Ba2MgBiSb (space group Cmc21), holes by HSE06+SOC => (PF/τ)_max (300 K, abs(S) ≥ 100 μV/K) 4.2 ×10¹⁰ W/(m K² s)
rhombohedral CoSc<sub>7</sub>Cl<sub>12</sub> (space group R-3), positive charge carriers (holes) by r2SCAN+SOC (remark: The undoped crystal's own electrons and holes change the coefficient by 10 μV/K or more up to 10¹⁹ per cm³ at 300 K, up to 10²¹ at 600 K and up to 10²¹ at 900 K, and the second set's often at heavier doping and lower temperature too. Those values hang on the gap, and on giving electrons and holes the same relaxation time. r2SCAN usually makes a gap too narrow. HSE06 gives these bands a gap of 0.65 eV) => peak relaxation-time-normalized power factor at 300 K 12 ×10¹⁰ W/(m K² s), peak relaxation-time-normalized power factor at 600 K 13 ×10¹⁰ W/(m K² s), peak relaxation-time-normalized power factor at 900 K 10 ×10¹⁰ W/(m K² s)
orthorhombic SrSn<sub>2</sub>O<sub>3</sub> (space group Pcca), positive charge carriers (holes) by HSE06+SOC => peak relaxation-time-normalized power factor at 300 K 5.2 ×10¹⁰ W/(m K² s), peak relaxation-time-normalized power factor at 600 K 12 ×10¹⁰ W/(m K² s), peak relaxation-time-normalized power factor at 900 K 15 ×10¹⁰ W/(m K² s)
orthorhombic Cs<sub>2</sub>TeOF<sub>4</sub> (space group Cmcm), positive charge carriers (holes) by r2SCAN+SOC (remark: The holes are so heavy that they may hop rather than move in bands, which the calculation assumes) => peak relaxation-time-normalized power factor at 300 K 8.3 ×10¹⁰ W/(m K² s), peak relaxation-time-normalized power factor at 600 K 7.1 ×10¹⁰ W/(m K² s), peak relaxation-time-normalized power factor at 900 K 5.7 ×10¹⁰ W/(m K² s)